Hole carriers in Zn₂Sn₂SbAs₃ (space group C2, #5) was studied in r²SCAN with spin–orbit coupling (remark: The undoped crystal's own electrons and holes change the coefficient by 10 μV/K or more up to 10¹⁸ per cm³ at 300 K, up to 10¹⁹ at 600 K and up to 10¹⁹ at 900 K, and the second set's often at heavier doping and lower temperature too. Those values, of which some even have their sign reversed, hang on the gap, and on giving electrons and holes the same relaxation time. r2SCAN usually makes a gap too narrow. HSE06 gives these bands a gap of 0.46 eV), where its Seebeck coefficient at 900 K (doping 1e+18 per cm³) equals -73 μV/K, its Seebeck coefficient at 900 K (doping 1e+19 per cm³) equals 137 μV/K, its Seebeck coefficient at 900 K (doping 1e+20 per cm³) equals 210 μV/K and its Seebeck coefficient at 900 K (doping 1e+21 per cm³) equals 95 μV/K.
Within r²SCAN's bands fitted to HSE06's (with spin-orbit coupling), chalcopyrite Ga₂AsP (space group I4̄2d, #122) is found to have a band gap of the bands used, in HSE06 with spin-orbit coupling of 1.99 eV.
Within HSE, Mg on Al's site in Ga3AlO6 (space group P-1) (remark: further charges may be stable) is found to have a transition level above valence band (0/-1) of 0.71 eV and a transition level below conduction band (0/-1) of 3.92 eV.
amorphous Al54Hf32Ta14 oxide was studied in r²SCAN+rVV10 (remark: a learned potential made the glass), where its harmonic heat capacity (100 K) equals 0.139 J/(g K), its harmonic heat capacity (150 K) equals 0.221 J/(g K), its harmonic heat capacity (200 K) equals 0.289 J/(g K), its harmonic heat capacity (250 K) equals 0.344 J/(g K), its harmonic heat capacity (300 K) equals 0.386 J/(g K) and its harmonic heat capacity (400 K) equals 0.442 J/(g K).
Within r²SCAN with HSE06 band edges, F on O's site in BaHf(BO3)2 (space group R-3c) (remark: further charges may be stable) is found to have a zero phonon line (hole capture at charge -1) of 4.37 eV, a relaxation energy (hole capture at charge -1) of 1.87 eV, a mean phonon energy (hole capture at charge -1) of 79 meV, a classical barrier to nonradiative capture (hole capture at charge -1) of 0.83 eV, an emission peak if radiative (hole capture at charge -1) of 2.50 eV and an emission width at 300 K (hole capture at charge -1) of 0.95 eV.
Within r²SCAN, Y₁₀Sn₃Sb₃ (yttrium tin antimonide) (space group P6̄2m, #189) is found to have a volume of 28.1 Å³/atom.
La₂Mo₂O₉ (lanthanum molybdenum oxide) (space group P1, #1) was studied in r²SCAN, where its electrons per atom (filled shells, O 2p) equals 4.7 and its band centre from the valence band top (filled shells, O 2p) equals -2.14 eV.
Antimony-121 Mössbauer spectra of MgSb₄Se₇ (space group P3̄m1, #164) was studied in r²SCAN+rVV10, where its mean isomer shift against InSb equals -7.46 mm/s.
Within r²SCAN, Cu₄ScS₄ (copper scandium sulfide) (space group I4̄2m, #121) is found to have a mean Bader charge (Cu) of 0.51 e, a mean Bader charge (Sc) of 1.65 e and a mean Bader charge (S) of -0.92 e.
A (101)-oriented surface of Ti-Fe-Rh compound Ti₄FeRh (space group P4/mmm, #123) (5.7 Å film) was studied in HSE, where its work function equals 3.19 eV.
Within r²SCAN+rVV10, R-3m GeSb2Te4(0001) on Fm-3m PbS(111) is found to have a work of separation of 0.323 J/m² and a shortest distance across of 3.50 Å.
Within r²SCAN, the La-Pd-Ga compound La₄PdGa₁₂ (space group Im3̄m, #229) is found to have a colour CIELAB (L*) of 87, a colour CIELAB (a*) of -3, a colour CIELAB (b*) of 4 and a colour CIELAB (C*) of 5.
Cr₂AlGaS₆ (chromium aluminum gallium sulfide) (space group Cm, #8) was studied in rVV10, where its bulk modulus equals 47 GPa.
C4H5N3O2 (space group P1) was studied in r²SCAN (remark: doubtful), where its electron effective mass equals 2.86 m_e.
Lu₂O₃ (lutetium oxide) (space group Ia3̄, #206) was studied in r²SCAN, where its formation energy equals -3.86 eV/atom. In experiments on it, the formation enthalpy is -1878.2 kJ/mol (298.15 K).
The O vacancy in GaVO₄ (gallium vanadium oxide) (space group C2/m, #12) (site 4i at 0.14 0 1.0) was studied in r²SCAN with HSE06 band edges, where its transition level above valence band (+2/+1) equals 2.50 eV and its transition level below conduction band (+2/+1) equals 1.21 eV.